Boltzmann transport at a constant relaxation time (r2SCAN's bands fitted to HSE06's, with spin-orbit coupling) predicts that Zn2AuInSn2Te8 [P-4] (temperature: 600, bands: hse06, doping: 19) has a p-type Seebeck coefficient S (10¹⁹ cm⁻³, 600 K, CRTA) of 348 μV K⁻¹, a transport effective mass at a hole density of 10¹⁹ cm⁻³ and 600 K of 0.56 m_0, a N_v*K* for 10¹⁹ holes/cm³ at T = 600 K of 1.5, a power factor S²σ at optimal hole doping at 600 K for a relaxation time of 10 fs of 14.8 μW/(cm K²), a doping-optimized p-type power factor along the most favorable axis at 600 K for a 10 fs scattering time of 18.4 μW/(cm K²) and a best-to-worst-axis S²σ ratio at 600 K, at the hole concentration that maximizes the best-axis S²σ of 3.2.